Calculated properties

| crystal | symmetry | method | result |
|---|---|---|---|
| Rh2GeSb | Pmn21, no. 31 | DFT (r2SCAN) | interband part of Im ε(ω) at a photon energy of 0.5 eV 3.1; interband part of Im ε(ω) at a photon energy of 0.75 eV 9.0; interband part of Im ε(ω) at a photon energy of 1 eV 16; interband part of Im ε(ω) at a photon energy of 1.25 eV 19; interband part of Im ε(ω) at a photon energy of 1.5 eV 20; interband part of Im ε(ω) at a photon energy of 2 eV 24 |
| Y2PtAl6Si4 | R-3m | DFT (r2SCAN) | interband part of Im ε(ω) at a photon energy of 3 eV 17; interband part of Im ε(ω) at a photon energy of 5 eV 12 |
| Hf5N4 | I4/m, no. 87 | DFT (r2SCAN) | interband part of Im ε(ω) at a photon energy of 0.5 eV 61; interband part of Im ε(ω) at a photon energy of 0.75 eV 49; interband part of Im ε(ω) at a photon energy of 1 eV 35; interband part of Im ε(ω) at a photon energy of 1.25 eV 31; interband part of Im ε(ω) at a photon energy of 1.5 eV 25; interband part of Im ε(ω) at a photon energy of 2 eV 27 |
| LaAg5Ga2 | Immm | DFT (r2SCAN) | interband part of Im ε(ω) at a photon energy of 0.5 eV 84; interband part of Im ε(ω) at a photon energy of 0.75 eV 53; interband part of Im ε(ω) at a photon energy of 1 eV 38; interband part of Im ε(ω) at a photon energy of 1.25 eV 29; interband part of Im ε(ω) at a photon energy of 1.5 eV 23; interband part of Im ε(ω) at a photon energy of 2 eV 12 |
| HfTaFeCo | F-43m, no. 216 | DFT (r2SCAN) | interband part of Im ε(ω) at a photon energy of 3 eV 19; interband part of Im ε(ω) at a photon energy of 5 eV 11 |
| BiSc4Te3 | Cmmm, no. 65 | r2SCAN+rVV10 | interband part of Im ε(ω) at a photon energy of 3 eV 7.6; interband part of Im ε(ω) at a photon energy of 5 eV 8.6 |
| MoNi6Zn | Pmm2, no. 25 | DFT (r2SCAN) | interband part of Im ε(ω) at a photon energy of 0.5 eV 117; interband part of Im ε(ω) at a photon energy of 0.75 eV 84; interband part of Im ε(ω) at a photon energy of 1 eV 62; interband part of Im ε(ω) at a photon energy of 1.25 eV 46; interband part of Im ε(ω) at a photon energy of 1.5 eV 47; interband part of Im ε(ω) at a photon energy of 2 eV 35 |
| Ba2MgZn3Sn4 | P-4m2 | DFT (r2SCAN) | interband part of Im ε(ω) at a photon energy of 0.5 eV 27; interband part of Im ε(ω) at a photon energy of 0.75 eV 16; interband part of Im ε(ω) at a photon energy of 1 eV 11; interband part of Im ε(ω) at a photon energy of 1.25 eV 12; interband part of Im ε(ω) at a photon energy of 1.5 eV 16; interband part of Im ε(ω) at a photon energy of 2 eV 21 |
| Mo4InAlC2 | P-6m2, no. 187 | DFT (r2SCAN) | interband part of Im ε(ω) at a photon energy of 0.5 eV 34; interband part of Im ε(ω) at a photon energy of 0.75 eV 22; interband part of Im ε(ω) at a photon energy of 1 eV 21; interband part of Im ε(ω) at a photon energy of 1.25 eV 28; interband part of Im ε(ω) at a photon energy of 1.5 eV 33; interband part of Im ε(ω) at a photon energy of 2 eV 11 |
| MgRhAu2 | P4/mmm, no. 123 | DFT (r2SCAN) | interband part of Im ε(ω) at a photon energy of 0.5 eV 61; interband part of Im ε(ω) at a photon energy of 0.75 eV 42; interband part of Im ε(ω) at a photon energy of 1 eV 30; interband part of Im ε(ω) at a photon energy of 1.25 eV 22; interband part of Im ε(ω) at a photon energy of 1.5 eV 19; interband part of Im ε(ω) at a photon energy of 2 eV 20 |
| SrMgPt2Al2 | P-3m1 | DFT (r2SCAN) | interband part of Im ε(ω) at a photon energy of 3 eV 13; interband part of Im ε(ω) at a photon energy of 5 eV 4.9 |
| In5Ga2Sn2 | C2/m, no. 12 | DFT (r2SCAN) | interband part of Im ε(ω) at a photon energy of 0.5 eV 163; interband part of Im ε(ω) at a photon energy of 0.75 eV 127; interband part of Im ε(ω) at a photon energy of 1 eV 89; interband part of Im ε(ω) at a photon energy of 1.25 eV 61; interband part of Im ε(ω) at a photon energy of 1.5 eV 46; interband part of Im ε(ω) at a photon energy of 2 eV 26 |